Simulation summary

With PET-OMat-S+D3(BJ) (machine-learned potential), we obtain for alpha-PbO2-type SnO2 (Pbcn) a unit-cell volume of 145.9 Å³ and a number of atoms in the cell of 12.